{"compound": "langbeinite-type K₂Mg₂Be₃F₁₂", "method": "DD-RSH-CAM", "calculated DD-RSH-CAM minimum direct gap minus fundamental gap [eV]": 0.02}
{"compound": "Na2LiInCl6", "space_group": "R3", "method": "HSE06+BSE", "binding energy of the lowest Q = 0 exciton [eV]": 1.702, "excitation energy of the lowest-lying bright excitonic state [eV]": 4.064, "refractive index n at 589 nm with electron-hole interaction": 1.820}
{"compound": "Mg₆Pt₅", "space_group": "Cmmm", "method": "r2SCAN", "remark": "elastically unstable", "stiffness coefficient c11 [GPa]": 193, "stiffness coefficient c12 [GPa]": 45.7, "stiffness coefficient c13 [GPa]": 84.4, "stiffness coefficient c22 [GPa]": 183, "stiffness coefficient c23 [GPa]": 79.4, "stiffness coefficient c33 [GPa]": 193}
{"compound": "Sr₂YGaS₅", "space_group": "Cmc2₁", "method": "r2SCAN", "low-frequency dielectric constant": 12.5}
{"compound": "Ca₄PrO(BO₃)₃", "space_group": "Cm", "method": "r2SCAN", "remark": "has imaginary modes", "most negative vibrational frequency of the lattice [cm⁻¹]": -22, "phonon cutoff frequency [cm⁻¹]": 1357, "maximum longitudinal phonon frequency at the Gamma point [cm⁻¹]": 1357}
{"compound": "Ru₂NiPdP₂", "space_group": "P4̄m2", "method": "PBEsol", "V/N [Å³/atom]": 13.4}
{"compound": "WCoPt", "space_group": "Imm2", "system": "under uniaxial strain of +1% in the [010] direction", "method": "r2SCAN", "density of states within about 0.2 eV of the Fermi energy [states/eV per atom]": 0.714, "average Fermi velocity [10⁵ m/s]": 4.366, "strain energy [meV/atom]": 0.879, "applied uniaxial stress (σ > 0 for tension) [GPa]": 2.093}
{"compound": "cubic KTaO₃", "method": "r2SCAN", "mean atoms-in-molecules (AIM) charge on K [e]": 0.84, "mean atoms-in-molecules (AIM) charge on Ta [e]": 3.04, "mean atoms-in-molecules (AIM) charge on O [e]": -1.29}